DFT results

formula	method	result
Mo(110)/hexagonal MoS2(0001)	r²SCAN+rVV10	shortest film–substrate distance 2.38 Å; interface dipole -0.32 eV
Sn(100)/CuScS2(11-20)	r²SCAN+rVV10	shortest film–substrate distance 2.66 Å; interface dipole -0.19 eV
NbP(103)/cubic ZnS(110), coincidence cell 2	r²SCAN+rVV10	shortest film–substrate distance 2.16 Å; interface dipole 0.00791 eV
trigonal SiO2(10-10)/TaON(100)	r²SCAN+rVV10	shortest film–substrate distance 1.64 Å
Ni3Se2(10-11)/Zn2SnO4(001) [spinel (100)]	r²SCAN+rVV10	shortest film–substrate distance 1.96 Å
Pb(100)/YInO3(10-10), coincidence cell 2	r²SCAN+rVV10	shortest film–substrate distance 2.28 Å; interface dipole 0.713 eV
V3Sn(110)/zinc-blende BN(110)	r²SCAN+rVV10	shortest film–substrate distance 2.01 Å; interface dipole -1.36 eV
P63/mmc Pt2Si3(10-10) on Pm-3m PbTiO3(100)	r²SCAN+rVV10	shortest film–substrate distance 1.62 Å; interface dipole 1.45 eV
P21/c MoO2(10-1) on F-43m AlSb(110)	r²SCAN+rVV10	shortest film–substrate distance 1.73 Å; interface dipole 0.309 eV
ZrSi2(010)/ScTaO4(110)	r²SCAN+rVV10	shortest film–substrate distance 2.10 Å
MoSi2(001)/InP(110)	r²SCAN+rVV10	shortest film–substrate distance 2.27 Å; interface dipole 0.07 eV
Fm-3m TiN(100) on R-3c TeO3(10-11)	r²SCAN+rVV10	shortest film–substrate distance 1.66 Å; interface dipole -1.51 eV
Pd7Se4(100)/Ba3SiO5(001)	r²SCAN+rVV10	shortest film–substrate distance 2.00 Å
Fe4N(110)/BiFeO3(11-20)	r²SCAN+rVV10	shortest film–substrate distance 1.83 Å; interface dipole -0.80 eV
LaB6(111)/MgBr2(0001)	r²SCAN+rVV10	shortest film–substrate distance 3.27 Å; interface dipole 0.340 eV
MnAs(10-10)/Ga2AsP(100) [zincblende (110)]	r²SCAN+rVV10	shortest film–substrate distance 2.45 Å; interface dipole 0.02 eV
Ia-3d Y3Al5O12(110) on P21/m TiS3(001)	r²SCAN+rVV10	shortest film–substrate distance 2.58 Å
P-3m1 Ti2O(01-11) on F-43m GaP(110)	r²SCAN+rVV10	shortest film–substrate distance 2.49 Å; interface dipole -1.23 eV
Fm-3m Au(111) on R-3m KTbS2(0001), fit 3	r²SCAN+rVV10	shortest film–substrate distance 3.32 Å; interface dipole 2.99 eV
Ag(100)/AlN(10-10)	r²SCAN+rVV10	shortest film–substrate distance 2.26 Å; interface dipole -0.0707 eV
LuIr2(111)/MgSe2(100)	r²SCAN+rVV10	shortest film–substrate distance 2.39 Å; interface dipole -0.72 eV
Fm-3m Pd(110) on Pmc21 InGaN2(100) [wurtzite (11-20)]	r²SCAN+rVV10	shortest film–substrate distance 2.08 Å; interface dipole 0.50 eV
Au(110)/SrP(10-10)	r²SCAN+rVV10	shortest film–substrate distance 2.37 Å; interface dipole 2.11 eV
I4/mmm WSi2(001) on I4/mmm Sr4As2O(001)	r²SCAN+rVV10	shortest film–substrate distance 2.68 Å; interface dipole 2.31 eV